Compound & Space group & Theory & Result \\
\hline
Nd$_4$O$_{14}$TiZr$_3$ & R$\bar{3}$m, no. 166 & r2SCAN shifted to the HSE06 gap & zero-frequency electronic refractive index 2.05; ε$_∞$ 4.21; refractive index at 589 nm 2.09; Δn(λ → ∞) 0.020; optical anisotropy Δn (589 nm) 0.022; Abbe number (ν$_d$) 36 \\
AcBiOSe$_2$ & P4/nmm, no. 129 & r2SCAN+rVV10 shifted to the HSE06 gap & zero-frequency electronic refractive index 3.76; ε$_∞$ 14.1; refractive index at 589 nm 3.95; Δn(λ → ∞) 1.143; optical anisotropy Δn (589 nm) 1.032; threshold energy for direct absorption of 1 per micrometer 1.03 eV \\